{"compound": "orthorhombic Pb4Se2STe", "space_group": "Cmmm", "method": "DFT-LDA", "Debye temperature from elastic wave velocities [K]": 215.5}
{"compound": "orthorhombic dialuminum tritelluride (Al2Te3)", "space_group": "Imm2", "method": "GGA-PBEsol", "Debye temperature from elastic wave velocities [K]": 198.2}
{"compound": "hexagonal ZnY2Ge3", "space_group": "P-6m2", "method": "GGA-PBEsol", "Debye temperature from elastic wave velocities [K]": 335.2}
{"compound": "orthorhombic ZnHg3STe3", "space_group": "Amm2", "method": "Stillinger-Weber (force field)", "Debye temperature from elastic wave velocities [K]": 151.9}
{"compound": "orthorhombic GaNi2Lu2", "space_group": "Immm", "method": "r2SCAN meta-GGA", "Debye temperature from elastic wave velocities [K]": 267.2}
{"compound": "orthorhombic Y6AsS4", "space_group": "Cmcm", "system": "lattice parameters set to Sc6AsS4 values", "method": "GGA-PBEsol", "Debye temperature from elastic wave velocities [K]": 406.6}
{"compound": "tetragonal CaSr4O5", "space_group": "I4/m", "method": "r2SCAN meta-GGA", "Debye temperature from elastic wave velocities [K]": 473.8}
{"compound": "orthorhombic barium sulphate (BaSO4)", "space_group": "Cmcm", "method": "GGA-PBEsol", "Debye temperature from elastic wave velocities [K]": 275.9}
{"compound": "monoclinic Zn4Pt4MgLi3", "space_group": "Cm", "method": "r2SCAN meta-GGA", "Debye temperature from elastic wave velocities [K]": 281.4}